Computed values

r2SCAN+rVV10 run on Ba2In2Bi2Sb (C2/m) finished: E_above_hull = 122 meV/atom, E_coh = 3.16 eV atom⁻¹, DOS at EF = 0.29 per eV per atom, unrenormalized Sommerfeld coefficient γ0 = 4.83 mJ/(mol K²), volumetric mass density = 7.05 g/cm³, energy of formation including the spin-orbit interaction = -0.650 eV atom⁻¹